| Formula | Space group | Functional | Result |
|---|---|---|---|
| AgCuGeSe₃ | Cc | r²SCAN | electrons per atom (filled shells, Ag 4d) 9.8; band centre from the valence band top (filled shells, Ag 4d) -3.80 eV; electrons per atom (filled shells, Cu 3d) 9.8; band centre from the valence band top (filled shells, Cu 3d) -2.02 eV; electrons per atom (filled shells, Ge 4s) 1.4; band centre from the valence band top (filled shells, Ge 4s) -10.02 eV |
| BaCa2(AsO4)2 | R-3 | HSE06 | calculated band gap 5.99 eV |